| Formula | Symmetry | Case | Theory | Result |
|---|---|---|---|---|
| Sn2TaSe4Te2 | P3m1, No. 156 | - | r²SCAN+D3(BJ) | electronic density of states near the Fermi level (within about 0.2 eV) 0.432 states/eV per atom |
| D019 Ir3Mo | - | (0001) in-plane biaxial strain of +1.5%, no out-of-plane cell relaxation | HSE06 | frequency of the lowest Γ-point optical mode (negative values denote imaginary frequencies) 96.47 cm-1 |
| IrCa2O4 | Cmmm, No. 65 | - | r2SCAN | Fermi-level DOS including spin-orbit effects 0.22 per eV per atom; SOC-corrected cohesive energy 5.40 eV atom⁻¹ |
| Sb2OSe2 | C2/m, No. 12 | conduction electrons | HSE06 + spin-orbit coupling | (PF/τ)_max (300 K) 17 ×10¹⁰ W/(m K² s); (PF/τ)_max (600 K) 32 ×10¹⁰ W/(m K² s); (PF/τ)_max (900 K) 43 ×10¹⁰ W/(m K² s) |
| IrRhFeSc | F-43m, No. 216 | - | r2SCAN | Im ε_inter at ħω = 3 eV 15; Im ε_inter at ħω = 5 eV 12 |
| Hg3Yb | P6_3/mmc, No. 194 | - | r2SCAN | B0 50 GPa |
| Hg2Mg3Te5 | I-4m2, No. 119 | - | PET-MAD-S 1.6 (machine-learned potential) | formation energy per atom -0.7 eV atom⁻¹ |
| Pt9TiHf2 | P-3m1, No. 164 | under biaxial strain of -2.25% in the (0001) plane | HSE06 | electronic density of states near the Fermi level (within about 0.4 eV) 0.269 states/eV per atom; total energy per atom referenced to zero strain 26.71 meV/atom; mean in-plane stress (negative in compression) -12.93 GPa |
| wolframite-type TaScO4 | P2/c, No. 13 | - | HSE06+BSE | Eb (lowest direct exciton) 0.689 eV; optical gap (lowest bright exciton) 5.217 eV; n at 589 nm including e–h interaction 2.277 |
| Cr4TaTi | F-43m, No. 216 | under biaxial strain of -2% in the (110) plane | HSE03+SOC | electronic density of states near the Fermi level (within about 0.2 eV) 0.449 states/eV per atom; total energy per atom referenced to zero strain 12.61 meV/atom; mean in-plane stress (negative in compression) -7.988 GPa |
| PdCsO6I | P312, No. 149 | - | r2SCAN | average electron effective mass 2.12 mₑ |
| Cs2NaIrF6 | Fm-3m | - | r²SCAN shifted to the HSE06 gap | refractive index n (λ → ∞) 1.59; ε∞ 2.52; n(589 nm) 1.60; Abbe number (νd) 76; direct absorption onset at α = 1 μm⁻¹ 4.88 eV; calculated absorption threshold measured from the band-gap energy 0.42 eV |